Simulation summary

Formula	Symmetry	Method	Result
EuOs2Fe10	Immm	PBE+U	unit cell volume (Z = 2) 348.7 Å³
WZ indium monophosphide	-	r²SCAN	unit cell volume (Z = 2) 102.9 Å³
Ti4MoN3	P63/mmc	GFN1-xTB (tight binding)	unit cell volume 184.6 Å³; number of formula units Z 2; volume per atom 11.54 Å³
TmCu2ScS4	P2/m	r²SCAN	unit cell volume 150.5 Å³; number of atoms in the cell 8; volume per atom 18.81 Å³
TaNbBi2	Pc	PET-OMAD-S (machine-learned potential)	unit cell volume 179.3 Å³; number of atoms in the cell 8
Zr2CuSi	P21/m	r²SCAN	unit cell volume (Z = 2) 142.2 Å³
InPaO4	P2/c	r²SCAN	unit cell volume (Z = 2) 154.1 Å³
K3Fe(CN)6	P21/c	r²SCAN	unit cell volume 1162 Å³; number of formula units Z 4; volume per atom 18.16 Å³
Hf2TiO6	P-3m1	SevenNet-l3i5 (machine-learned potential)	unit cell volume (Z = 1) 93.72 Å³
Sr2BiVO6	Cmc21	r²SCAN	unit cell volume (40 atoms) 661.2 Å³
Ge3Si	Pmma	vdW-DF3-opt2	unit cell volume 178.2 Å³; number of atoms in the cell 8; volume per atom 22.27 Å³
BaZnIn	C2/m	HSE	unit cell volume (Z = 4) 363.3 Å³
ScIr2Ga	P4/mmm	r²SCAN	unit cell volume (4 atoms) 60.52 Å³
Sc3PN	Cmcm	r²SCAN	unit cell volume (Z = 4) 315.4 Å³; volume per atom 15.77 Å³
rhombohedral sodium metaniobate	R3c	MACE-MPA-0+D3(BJ) (machine-learned potential)	unit cell volume (hexagonal axes) 367.7 Å³; number of atoms in the cell 30; volume per atom 12.26 Å³
Ba2LaS3	P-3m1	GGA-PBEsol	unit cell volume 172.3 Å³; number of formula units Z 1; volume per atom 28.72 Å³